Computed values

crystal	symmetry	case	method	result
wolframite-type ZnMoO₄	-	negative charge carriers (e⁻)	r2SCAN with spin–orbit coupling	Seebeck coefficient at 600 K and a carrier concentration of 1e+18 cm⁻³ -632 μV K⁻¹; Seebeck coefficient at 600 K and a carrier concentration of 1e+19 cm⁻³ -434 μV K⁻¹; Seebeck coefficient at 600 K and a carrier concentration of 1e+20 cm⁻³ -243 μV K⁻¹; Seebeck coefficient at 600 K and a carrier concentration of 1e+21 cm⁻³ -96 μV K⁻¹
MgAu2F8	P21/c	at 300 K	r²SCAN	κ_lat 1.7 W/m-K; lattice contribution to thermal conductivity in the isotopically pure limit 1.7 W/m-K; κ_ph with boundary scattering for 100 nm grains 1.4 W/m-K; lattice contribution to the thermal diffusivity 0.71 mm²/s; isochoric volumetric heat capacity 2.45 MJ/(m³ K); anharmonic phonon line width in % of frequency (heat-capacity-weighted average) 3.4
LaIr4Ga6	P-6m2	-	r²SCAN	ω_p 4.12 eV; rms band velocity at the Fermi level 5.29 ×10⁵ m/s; ρ_0λ product 16.5 ×10⁻¹⁶ Ω m²; minimum plasma energy ħω_p 3.01 eV; maximum plasma energy ħω_p 5.72 eV; ρλ product along the best axis 9.18 ×10⁻¹⁶ Ω m²
hexagonal Yb₂Fe₁₇	-	57Fe Mössbauer effect	r²SCAN	mean IS (rel. to alpha-iron) -0.06 mm/s
BaMg₂InGa (101)	No. 107	terminated by Mg over Ga	r²SCAN	work function Φ 3.78 eV
Cu₂GeTe₂S (121)	No. 44	-	r²SCAN	surface energy 0.38 J/m^2
SbAsS₃	No. 62	-	r2SCAN with spin–orbit coupling	thermoelectric power of the undoped crystal parallel to the a axis at 900 K -127 μV K⁻¹; intrinsic b-axis thermopower at 900 K -626 μV K⁻¹
Mg2NF	I41/amd	+2% biaxial strain in the (110) plane	GGA-PBEsol	perpendicular strain ε_⊥ along the (110) normal -0.709 %
Ca₂ZnSnO₅	No. 36	300 K	r²SCAN	cubic anharmonic force as a percentage of the harmonic force at classical thermal displacements 17; percentage contribution of four-phonon processes to the scattering of heat-carrying phonons 6; percent of lattice heat conduction due to interband phonon tunneling 10
Y₃Ni₂CuAl₃	No. 189	-	r²SCAN	mean atomic volume 18.3 Å³/atom
P6/mmm YSi2(10-10) on P21/c MoO2(010)	-	-	r2SCAN+rVV10	ideal work of separation 1.97 J/m^2; minimum interfacial distance 1.66 angstrom; work function of YSi₂ minus that of MoO₂ -1.52 eV
Mn₂WGe	No. 139	-	r²SCAN	largest on-site spin moment (sphere-integrated) 3.33 μ_B
MgRh₂Sn₂	No. 127	-	r²SCAN	ħω_p (intraband, unscreened) 3.49 eV; minimum unscreened plasma energy over polarizations 3.17 eV; lowest plasmon energy 11.22 eV; solar absorptance at zero transmittance 47 %; daylight transmittance of a 10 nm film 29 %; spectral width of the hyperbolic regime 0.00 eV
Fe(SeO4)F	P-1	-	r2SCAN+U	electric field gradient V_zz at Se -1.87 ×10²¹ V/m²; Se quadrupolar asymmetry parameter η_Q 0.63; electric field gradient V_zz at F 11.3 ×10²¹ V/m²; F quadrupolar asymmetry parameter η_Q 0.23
Nd₂CoPtO₆	No. 14	600 K	r2SCAN+U	cubic anharmonic force as a percentage of the harmonic force at classical thermal displacements 23; percentage contribution of four-phonon processes to the scattering of heat-carrying phonons 9; percent of lattice heat conduction due to interband phonon tunneling 18
tetragonal double perovskite Sr₂ZnWO₆	-	-	HSE	calculated band gap 4.60 eV